First-principles data

With r2SCAN+SOC, we obtain for holes in Li3Zn2SbO6 (C2/m) a Seebeck coefficient at 300 K (doping 1e+18 per cm³) of 723 μV/K, a Seebeck coefficient at 300 K (doping 1e+19 per cm³) of 526 μV/K, a Seebeck coefficient at 300 K (doping 1e+20 per cm³) of 332 μV/K and a Seebeck coefficient at 300 K (doping 1e+21 per cm³) of 166 μV/K.
With r2SCAN meta-GGA, we obtain for GaIrCoY2 (Imm2, no. 44) a field gradient Vzz (Y) of -7.01 ×10²¹ V/m², a field gradient's asymmetry (Y) of 0.74, a field gradient Vzz (Co) of 2.88 ×10²¹ V/m², a quadrupole coupling size (Co) of 29.2 MHz and a highest NQR line (Co) of 5.97 MHz.
With PET-OMat-S (machine-learned potential), we obtain for Pt5MgP (P4/mmm, no. 123) a lowest optical phonon at the zone centre (negative if imaginary) of 59.31 cm⁻¹.
Calculations on FeRh2 (I41/amd) with r2SCAN meta-GGA yield an electrons per atom (filled shells, Fe 3d) of 6.4, a band centre from the Fermi level (filled shells, Fe 3d) of -3.54 eV, an electrons per atom (filled shells, Rh 4d) of 8.3 and a band centre from the Fermi level (filled shells, Rh 4d) of -2.89 eV.
Calculations on PuAlAcO6 (P312, no. 149) with r2SCAN+U yield a volume of 14 Å³ per atom.
Calculations on free holes in SnCs2I6 (Fm-3m, no. 225) with r2SCAN+SOC (remark: The undoped crystal's own electrons and holes change the coefficient by 10 μV/K or more up to 10¹⁸ per cm³ at 300 K, up to 10¹⁹ at 600 K and up to 10²⁰ at 900 K, and the second set's often at heavier doping and lower temperature too. Those values, of which some even have their sign reversed, hang on the gap, and on giving electrons and holes the same relaxation time. r2SCAN usually makes a gap too narrow. HSE06 gives these bands a gap of 0.64 eV) yield a highest power factor over relaxation time (300 K) of 8.6 ×10¹⁰ W/(m K² s), a highest power factor over relaxation time (600 K) of 23 ×10¹⁰ W/(m K² s) and a highest power factor over relaxation time (900 K) of 31 ×10¹⁰ W/(m K² s).
With r2SCAN meta-GGA, we obtain for NaTa2Si2O8(PO4) (Cc) an energy above hull of 2 meV/atom, a cohesive energy of 6.46 eV/atom, a density of 4.46 g/cm³ and a formation energy with spin-orbit coupling of -2.910 eV/atom.
With r2SCAN meta-GGA, we obtain for Fe3Pd8 (Cmmm) a volume of 14 Å³ per atom.
Calculations on Ir2Zr3Y2 (C2/m, no. 12) with r2SCAN meta-GGA yield an interband ε2 (0.5 eV) of 78, an interband ε2 (0.75 eV) of 49, an interband ε2 (1 eV) of 38, an interband ε2 (1.25 eV) of 31, an interband ε2 (1.5 eV) of 24 and an interband ε2 (2 eV) of 19.
With r2SCAN meta-GGA, we obtain for Ir3Co (Pm-3m, no. 221) a shear modulus of 185 GPa and a Young's modulus of 465 GPa.
With r2SCAN meta-GGA, we obtain for neutral Va_P (site 2 of 4) in BiCu4P10 (R3m, no. 160) (30-atom simulation cell, with respect to the elemental phases) a defect formation energy of 2.3 eV.
With r2SCAN+SOC, we obtain for ThMnI6 (P-31m, no. 162) a magnetic anisotropy constant of 0.013 MJ/m³ and a magnetic anisotropy energy of 0.028 meV per magnetic atom.
Calculations on Pu2CrK3S6 (C2/m, no. 12) with r2SCAN meta-GGA yield an electron density of states mass of 3.0 m_e, an effective density of conduction states at 300 K of 1.3e+20 per cm³, a distance to the next conduction band of its spin of 0.00 eV, a distance to the conduction bottom of the other spin of 1.00 eV, a hole mass of 2.8 m_e and a hole density of states mass of 1.8 m_e.
Calculations on GeTa2SbS4 (P-3m1) with r2SCAN meta-GGA yield a ratio of the second-greatest to the greatest of the three principal plasma energies of 1, a share of sunlight that a flat surface absorbs of 48 %, a transmittance of daylight through a film 10 nm thick of 42 %, a plasmonic quality −ε1/ε2 at 633 nm of 0.00, a reflectance at 633 nm of 50 % and a contrast of the reflectance between polarisations at 633 nm of 16 points.
With r2SCAN meta-GGA, we obtain for Pt2Ba3 (R-3c, no. 167) a field gradient Vzz (Ba) of 7.16 ×10²¹ V/m², a field gradient's asymmetry (Ba) of 0.73, a quadrupole coupling size (Ba) of 40.9 MHz and a highest NQR line (Ba) of 22.2 MHz.
With r2SCAN meta-GGA, we obtain for a TiZr3Ba4O12(0 0 1) slab (P4/mmm, no. 123) (remark: with the H2O split) an adsorption energy of H2O on a metal or metalloid ion of -1.20 eV and an adsorption energy of H2O on a metal or metalloid ion less that of NH3 of -0.36 eV.
With DFT (PBEsol), we obtain for SrNiPdSi (R3m) a volume of 19 Å³ per atom.
Calculations on MgHg2BeTe4 (I-4, no. 82) with DFT (PBEsol) yield a lowest optical phonon at the zone centre (negative if imaginary) of 28.52 cm⁻¹.
Calculations on NaPb2GaO6 (R3) with r2SCAN meta-GGA yield a mean Bader charge (Na) of 0.87 e, a mean Bader charge (Pb) of 2.11 e, a mean Bader charge (Ga) of 1.99 e and a mean Bader charge (O) of -1.18 e.
With HSE06 hybrid DFT, we obtain for BiInCa2As (P2_1/m, no. 11) a calculated band gap with spin-orbit coupling of 0.00 eV.
Calculations on CrGdSeO6 (P-31c, no. 163) with r2SCAN+U yield a quadrupole coupling size (Cr) of 5.95 MHz, a highest NQR line (Cr) of 2.98 MHz, a field gradient Vzz (Se) of 1.34 ×10²¹ V/m², a field gradient's asymmetry (Se) of 0.12, a field gradient Vzz (O) of 13.6 ×10²¹ V/m² and a field gradient's asymmetry (O) of 0.48.
With PET-OMat-S (machine-learned potential), we obtain for Pb2SiGe3 (Cm) (remark: without LO-TO splitting) a top optical phonon of 341 cm⁻¹.
Calculations on SnScIO6 (P312, no. 149) ((0001)-plane biaxial strain: +2.4%) with r2SCAN meta-GGA (remark: without LO-TO splitting) yield a top optical phonon of 633 cm⁻¹.
Calculations on CdK3F7 (Cm, no. 8) with HSE06 hybrid DFT yield a calculated least direct gap of 2.74 eV.
With r2SCAN meta-GGA, we obtain for RhZrSi (P2_1/m, no. 11) a colour CIELAB (L*) of 77, a colour CIELAB (a*) of -1, a colour CIELAB (b*) of 2 and a colour CIELAB (C*) of 2.
Calculations on CoCu3O6 (Cmmm, no. 65) with r2SCAN+U yield a states at the Fermi level of 0.21 per eV per atom.
Calculations on V3LiO8 (P2_1/m, no. 11) with r2SCAN+rVV10 (remark: the highest of several in any direction) yield a LO phonon at Γ of 1067 cm⁻¹.
With a model fitted to full electron-phonon transport (PBEsol, on bands fitted to HSE06's), we obtain for Sn3BaO4 (P-62c, no. 190) a best power factor with electrons, as a mean over directions, by a model fitted to full matrix elements of 2.6 μW/(cm K²).
Calculations on the (103) surface of Cu(IO3)2 (P21/m) (ending in I over IO3 (out of Cu2I2O6), 2 O, I, O (out of 3 O), Cu2IO3 (out of Cu2I2O6), 2 O, O and I) with r2SCAN+rVV10 yield a surface energy of 0.6 J/m².
With r2SCAN+SOC, we obtain for holes in Ca2BiO2(AsO4) (Cmc21) (remark: The holes are so heavy that they may hop rather than move in bands, which the calculation assumes) a Seebeck coefficient at 600 K (doping 1e+18 per cm³) of 787 μV/K, a Seebeck coefficient at 600 K (doping 1e+19 per cm³) of 588 μV/K, a Seebeck coefficient at 600 K (doping 1e+20 per cm³) of 390 μV/K and a Seebeck coefficient at 600 K (doping 1e+21 per cm³) of 187 μV/K.
Calculations on TiK2Cl5 (P4/mmm, no. 123) with r2SCAN meta-GGA yield a volume of 29 Å³ per atom.
With r2SCAN+rVV10, we obtain for C6H9ClN2O6P2 (P-1, no. 2) a nearest neighbours (H–O) of 1.01 Å, a nearest neighbours (H–N) of 1.02 Å, a nearest neighbours (C–H) of 1.08 Å, a nearest neighbours (C–N) of 1.34 Å, a nearest neighbours (P–O) of 1.50 Å and a nearest neighbours (C–Cl) of 1.70 Å.